| Formula | Space group | Method | Result |
|---|---|---|---|
| WCu | P4/mmm | PBE | cell volume (2 atoms) 28.20 Å³ |
| HfGeTe | P4/nmm | PBE | cell volume 144.3 Å³; number of atoms in the cell 6 |
| In3Ga4AlSe12S8 | P1 | r2SCAN+rVV10 | cell volume (28 atoms) 698.0 Å³; volume per atom 24.93 Å³ |
| HfS8Sn2Zr | No. 119 | PBEsol | cell volume 556.9 Å³; number of formula units Z 2 |
| F4Fe2O | No. 9 | r2SCAN+U | cell volume (Z = 4) 317.2 Å³ |
| AsScSe2V | No. 13 | r2SCAN+rVV10 | cell volume 434.0 Å³; number of formula units Z 4; volume per atom 21.70 Å³ |
| PbSnTe2 | R-3m | MACE-MPA-0 (machine-learned potential) | cell volume (hexagonal axes) 409.7 Å³; number of formula units Z 3 |
| MgSn3Sr3 | No. 59 | r²SCAN | cell volume 460.7 Å³; number of formula units Z 2 |
| CaS2Sr | No. 166 | PBE | cell volume (hexagonal axes) 307.3 Å³; number of formula units Z 3; volume per atom 25.61 Å³ |
| AsGaS2Se2 | No. 6 | PBE+D3(BJ) | cell volume (Z = 1) 124.0 Å³ |
| Cu2TeY2 | No. 187 | OFR2 | cell volume 112.8 Å³; number of formula units Z 1 |
| CdHgSe2 | No. 122 | PET-OMAD-S (machine-learned potential) | cell volume 455.4 Å³; number of formula units Z 4 |
| KO3Ta | No. 148 | optB88-vdW | cell volume (hexagonal axes) 454.4 Å³; number of formula units Z 6 |
| CsCl-type CsF | No. 221 | r²SCAN | cell volume 48.02 Å³; number of formula units Z 1 |
| AlMgO4Rh | No. 74 | r²SCAN | cell volume (28 atoms) 287.6 Å³ |
| C4GePb2Si2Sn | No. 1 | PET-OMAD-S (machine-learned potential) | cell volume 160.6 Å³; number of atoms in the cell 10; volume per atom 16.06 Å³ |
| BaF4Mg | No. 36 | vdW-DF3-opt2 | cell volume 349.7 Å³; number of formula units Z 4 |
| GeNiPt2 | No. 69 | r²SCAN | cell volume (Z = 8) 443.8 Å³ |
| MgNY3 | No. 221 | LDA | cell volume 108.8 Å³; number of formula units Z 1 |
| MnBi | P4/nmm | r²SCAN | cell volume (4 atoms) 118.6 Å³; volume per atom 29.65 Å³ |
| NiPZr | No. 194 | HSE06 | cell volume (Z = 2) 87.33 Å³; volume per atom 14.56 Å³ |
| AcPt | No. 63 | PBE | cell volume 224.8 Å³; number of formula units Z 4; volume per atom 28.10 Å³ |
| CdZnO2 | R3m | PBE | cell volume (hexagonal axes) 175.3 Å³; number of formula units Z 3 |
| LiS3Ta | No. 12 | r²SCAN | cell volume (20 atoms) 410.6 Å³; volume per atom 20.53 Å³ |
| Ni5Pt6Ru | No. 71 | r²SCAN | cell volume 321.6 Å³; number of formula units Z 2 |
| Ag2ZrTeO6 | R-3 | r²SCAN | cell volume (hexagonal axes, Z = 3) 369.0 Å³; volume per atom 12.30 Å³ |
| CoZnPF | P4/nmm | r2SCAN+rVV10 | cell volume 119.4 Å³; number of formula units Z 2 |
| wurtzite HgTe | P63mc | PET-OMAD-S (machine-learned potential) | cell volume 138.5 Å³; number of formula units Z 2; volume per atom 34.62 Å³ |
| Cu2PdSn | No. 31 | PET-OMat-S (machine-learned potential) | cell volume 120.9 Å³; number of formula units Z 2; volume per atom 15.11 Å³ |
| NaLi2BP2O8 | P-1 | r²SCAN | cell volume (28 atoms) 293.4 Å³ |
| BaMnO6Pu | No. 163 | r²SCAN | cell volume 279.5 Å³; number of atoms in the cell 18 |
| Cu2S2SiTe | No. 44 | r²SCAN | cell volume (12 atoms) 241.4 Å³ |